Within r2SCAN+rVV10, CaAuSb in P63/mmc is found to have a volume of the conventional unit cell of 150.7 Å³ and a number of formula units Z of 2.
Within PBEsol, Hg7Se5Te2 in R-3m is found to have a volume of the conventional unit cell (hexagonal axes) of 1008 Å³ and a number of atoms in the cell of 42.
Within MACE-MPA-0 (machine-learned potential), La4Ag2PbGa in R-3m is found to have a volume of the conventional unit cell (hexagonal axes, 24 atoms) of 691.7 Å³ and a volume per atom of 28.82 Å³.
Mg2AgAlS4 in Ama2 was studied in PBEsol, where its volume of the conventional unit cell (32 atoms) equals 693.4 Å³ and its volume per atom equals 21.67 Å³.
Within PBEsol, IrPd in P4/mmm is found to have a volume of the conventional unit cell of 28.50 Å³ and a number of atoms in the cell of 2.
In4Se3 in Pnnm was studied in MS2, where its volume of the conventional unit cell equals 770.6 Å³ and its number of atoms in the cell equals 28.
Within r2SCAN+rVV10, villiaumite (NaF) is found to have a volume of the conventional unit cell of 95.52 Å³ and a number of formula units Z of 4.
Within HSE06, Y2PtGe in Amm2 is found to have a volume of the conventional unit cell of 181.0 Å³ and a number of atoms in the cell of 8.